First-principles data

| Formula | Space group | Theory | Remark | Total magnetic moment [μB per formula unit] |
|---|---|---|---|---|
| BaNi2P2 | I4/mmm, #139 | r2SCAN+rVV10 | - | 0.00 |
| NiY2SiO6 | R-3, #148 | DD-r2SCANH | another spin order may be lower | 2.0 |
| (H3O)CoBr3 | P2_1, #4 | r2SCAN meta-GGA | - | 0.00 |
| LiCrS2 | C2/m | mBJ | - | 0.00 |
| dibarium titanate (Ba2TiO4) | I4/mmm, #139 | r2SCAN meta-GGA | - | 0.00 |
| YMnTiSn2 | I-4m2, #119 | PBEsol+SOC | doubtful; another spin order may be lower | 1.45 |
| Zn2Mn2S3Te | Pm, #6 | HSE06 hybrid DFT | - | 0.00 |
| Re4Al3 | I4/mmm, #139 | r2SCAN meta-GGA | - | 0.00 |
| CaRe2Ru2B4 | P-4, #81 | DFT (PBE) | - | 0.00 |
| La2O | P4/mmm, #123 | r2SCAN meta-GGA | - | 0.00 |
| Li2Sr3B26 | Cmmm, #65 | r2SCANh | - | 0.00 |
| CoPtB | Ima2 | r2SCAN meta-GGA | another spin order may be lower | 1.54 |
| BiSc6O12 | R-3, #148 | r2SCAN meta-GGA | the magnetic order is undecided | 1.00 |
| Ta4Nb3Te14 | P3 | r2SCAN+rVV10 | - | 0.00 |
| Cu2HgSiTe4 | P-42m, #111 | r2SCAN+rVV10 | - | 0.00 |
| Co6RhPd | Fm-3m, #225 | r2SCAN meta-GGA | - | 13.11 |
| Ca3FeN3 | Cmcm | DFT-LDA | other calculations of this phase find no net moment | 1.95 |
| ZnGaSe2 | Pnnm, #58 | r2SCAN+rVV10 | - | 0.00 |
| HfMoTi2O8 | Cmm2, #35 | SCAN | another spin order may be lower | 2.00 |
| InCr2TaO8 | Imm2, #44 | r2SCAN meta-GGA | - | 4.00 |
| Mn3Te4 | R-3m, #166 | r2SCAN+rVV10 | another spin order may be lower | 13.00 |
| indium monochloride (InCl) | Fm-3m, #225 | r2SCAN+rVV10 | - | 0.00 |
| Hf2VMn3 | P6_3/mmc, #194 | r2SCAN meta-GGA | - | 3.67 |
| Zr2FeAl3 | P6_3/mmc, #194 | SOGGA11 | not the ground state; doubtful | 0.53 |
| HgPd2F6 | R3, #146 | HSE06 hybrid DFT | - | 0.00 |
| wurtzite gallium mononitride | - | r2SCAN+rVV10 | - | 0.00 |
| Zr3VSe8 | R-3m, #166 | r2SCAN+rVV10 | another spin order may be lower | 1.14 |
| CaMnS2 | R3m, #160 | DFT-LDA | not the ground state | 5.00 |
| Hf4TiN4 | I4/m, #87 | r2SCAN meta-GGA | the magnetic order is undecided | 0.47 |
| 1T-vanadium(IV) selenide | - | MS2 | - | 1.13 |
| spinel MgSc2Te4 | - | r2SCAN+rVV10 | - | 0.00 |
| CrRuIr2 | P4/mmm, #123 | r2SCAN meta-GGA | doubtful | 0.92 |